Simulation summary

Task: estimate the GFN1-xTB (tight binding) result for wurtzite SiC.
Answer: bulk modulus 203 GPa
In the lab, SiC (phase not stated) shows a bulk modulus of 224 GPa.

Q: What does r2SCAN meta-GGA give for Pd5Cu (Cmmm)?
A: The bulk modulus is 177 GPa.

Q: What does r2SCAN+rVV10 give for Sr3Al2O6 (Pa-3)?
A: The bulk modulus is 103 GPa.

Task: estimate the GFN1-xTB (tight binding) result for cubic NbSe<sub>2</sub> (Pa-3).
Answer: bulk modulus 64 GPa
As measured, NbSe2 (P63/mmc) has a bulk modulus of 41 GPa.

Task: estimate the DFT (PBEsol) result for La2ZrTaGe2 (Immm).
Answer: bulk modulus 71 GPa

Q: What does r2SCAN meta-GGA give for hexagonal Nb<sub>2</sub>Ni<sub>12</sub>P<sub>7</sub> (P-6)?
A: The bulk modulus is 219 GPa.

Q: What does r2SCAN+U give for CaMnO2 (R-3m)?
A: The bulk modulus is 136 GPa.

Task: estimate the r2SCAN+U result for orthorhombic MgTiVO<sub>4</sub> (Imma).
Answer: bulk modulus 180 GPa

Q: What does DFT (PBEsol) give for monoclinic Ag<sub>2</sub>CdSiSe<sub>2</sub>Te<sub>2</sub> (C2)?
A: The bulk modulus is 49 GPa.

Task: estimate the r2SCAN meta-GGA result for tetragonal Co<sub>3</sub>Ni<sub>2</sub> (P4/mmm).
Answer: bulk modulus 217 GPa

Q: What does r2SCAN meta-GGA give for rhombohedral ordered Mg<sub>0.5</sub>Zn<sub>0.5</sub>La<sub>2</sub>Ag (R-3m)?
A: The bulk modulus is 47 GPa.

Task: estimate the r2SCAN meta-GGA result for monoclinic Ca<sub>2</sub>VO<sub>3</sub>(AsO<sub>4</sub>) (Cm).
Answer: bulk modulus 84 GPa

Task: estimate the GFN1-xTB (tight binding) result for trigonal InAl<sub>2</sub>P<sub>2</sub>As (P3m1).
Answer: bulk modulus 65 GPa

Task: estimate the DFT (PBEsol) result for tetragonal KGaTe<sub>2</sub> (I4/mcm).
Answer: bulk modulus 21 GPa

Q: What does r2SCAN meta-GGA give for tetragonal YRh<sub>2</sub>B<sub>2</sub> (I4/mmm)?
A: The bulk modulus is 128 GPa.

Task: estimate the r2SCAN+rVV10 result for Pt2IrSe6 (C2/m).
Answer: bulk modulus 55 GPa